First-principles data

With hybrid DFT (HSE06), we obtain for the cerium cobalt protactinium oxide CeCoPa2O8 (P2/m, monoclinic) a calculated band gap of 2.92 eV.